DFT results

Formula & Symmetry & Method & Result \\
\hline
RuAl2 & I4/mmm & HISS & unit cell volume (6 atoms) 80.75 Å³ \\
samarium nitride & Fm$\bar{3}$m & DFT-r2SCAN & unit cell volume (8 atoms) 129.8 Å³ \\
ordered Sb$_2$S$_{0.5}$Se$_{0.5}$Te$_2$ & Cm, No. 8 & rVV10 & volume of the unit cell (20 atoms) 629.5 Å³ \\
NaBaBr3 & Pnma & DFT-r2SCAN & volume of the unit cell (Z = 4) 647.2 Å³ \\
Ba$_2$IrCu & Amm2 & DFT (LDA) & conventional cell volume 212.9 Å³; number of atoms in the cell 8 \\
RbKS$_5$ & Cm & DFT-r2SCAN & unit cell volume 435.3 Å³; number of formula units Z 2; volume per atom 31.09 Å³ \\
SrHfCuAs$_2$ & I$\bar{4}$m2 & vdW-DF2 & unit-cell volume (10 atoms) 244.9 Å³ \\
Ti$_3$Co$_2$Cu & P4/mmm & HSEsol & cell volume 77.21 Å³; number of formula units Z 1 \\
CsBiCuBr$_6$ & P1 & r²SCAN+U+rVV10 & cell volume (9 atoms) 299.7 Å³ \\
AgCu$_2$Sn$_4$ & R$\bar{3}$m & DFT-r2SCAN & volume of the unit cell (hexagonal axes, 21 atoms) 448.5 Å³ \\
CsFeBO$_3$ & P2$_1$2$_1$2$_1$ & PBE+U & unit-cell volume (24 atoms) 389.0 Å³; volume per atom 16.21 Å³ \\
TiWPt2Si4 & P2/m & DFT-r2SCAN & unit cell volume 118.4 Å³; number of formula units Z 1 \\
In4Al2P3As3 & Cm & DFT-r2SCAN & unit cell volume 603.2 Å³; number of atoms in the cell 24; volume per atom 25.13 Å³ \\
SnGeSi$_4$ & Imm2 & GFN1-xTB (tight binding) & unit-cell volume 286.2 Å³; number of formula units Z 2 \\
Ba3Au4In2 & C2/m & PET-MAD-S 1.6 (machine-learned potential) & unit cell volume (18 atoms) 525.5 Å³; volume per atom 29.19 Å³ \\
AgH$_4$GaO$_4$ & P2/m & PBE+D3(BJ) & unit cell volume (10 atoms) 92.00 Å³ \\
B$_4$N$_3$P & Cm & DFT-r2SCAN & volume of the unit cell 116.6 Å³; number of formula units Z 2 \\
LaPt5 & P6/mmm & DFT-r2SCAN & cell volume (6 atoms) 112.0 Å³; volume per atom 18.67 Å³ \\
BiCu$_4$Al$_3$(SO$_4$)$_8$ & C2/m & r²SCANh & unit cell volume (Z = 2) 1266 Å³ \\
NaLi5As2 & P3m1 & PET-OMat-S+D3(BJ) (machine-learned potential) & unit-cell volume (8 atoms) 130.3 Å³; volume per atom 16.29 Å³ \\
Tl$_2$SnAs$_2$Se$_6$ & P$\bar{3}$ & vdW-DF3-opt2 & cell volume V 313.7 Å³; number of formula units Z 1 \\
TiIr$_3$Ga$_2$ & P4/mmm & DFT-r2SCAN & unit-cell volume 85.14 Å³; number of formula units Z 1 \\
scandium tantalate & Pnc2 & DFT-r2SCAN & conventional cell volume 139.8 Å³; number of formula units Z 2 \\
KRbAl2Te4 & P2/m & PET-OMAD-S (machine-learned potential) & conventional cell volume 285.0 Å³; number of formula units Z 1 \\